First-principles data

| Crystal | Space group | Method | Result |
|---|---|---|---|
| Mo3RuCN | Imm2 | MACE-MPA-0 (machine-learned potential) | lowest zone-center optical phonon frequency (negative if imaginary) 67.01 cm^-1 |
| triclinic C14H17N5 | P-1 | r2SCAN+SOC | spin splitting of the valence band 0.00 meV; k-linear spin-splitting coefficient of the valence band 0.00 eV Å; spin-splitting energy ΔE (CB) 0.00 meV; conduction-band spin-splitting constant α 0.00 eV Å |